Computed values

| formula | symmetry | case | functional | remark | E_f [eV atom⁻¹] |
|---|---|---|---|---|---|
| C10H15N3O5 | P21, #4 | - | r2SCAN+rVV10 | - | -0.4 |
| Ag1 F6 Pt1 | R-3, #148 | starting from the P-1 structure | DFT (r2SCAN) | - | -1.4 |
| Sn2ZnS2Se | Cmc21 | - | DFT-PBEsol | - | -0.4 |
| Cu1 Ni2 O3 | Ama2, #40 | - | hybrid DFT (HSE06) | - | -1.2 |
| Ag5 Cu3 | I4mm, #107 | - | vdW-DF-cx | doubtful: it includes the strain energy of another functional's geometry | 0.1 |
| Cl6 In2 K1 Sc1 | R-3, #148 | - | r2SCAN+rVV10 | - | -1.9 |
| Br6 Mn1 Sr1 Tl1 | P-3, #147 | - | r2SCAN+U+rVV10 | - | -1.4 |
| Cs1 H1 Sb1 | C2/m, #12 | - | PBEsol+D3(BJ) | doubtful: it includes the strain energy of another functional's geometry | -0.2 |
| C20H6F12O12S4 | P-1, #2 | - | r2SCAN+rVV10 | - | -0.8 |
| MnNiAl4 | P1 | no spin | DFT (r2SCAN) | - | -0.2 |
| Al7 Ba2 Ge1 | P-4m2, #115 | - | DFT (r2SCAN) | - | -0.3 |
| UPt2Al3 | P6/mmm | - | DFT (LDA) | not the ground state | -0.7 |
| Br5 Cl1 Cs2 Hf1 | I4mm, #107 | - | DFT (LDA) | doubtful: it includes the strain energy of another functional's geometry | -2.0 |
| NbCo6Cu5 | Cmmm | - | SevenNet-l3i5 (machine-learned potential) | - | 0.1 |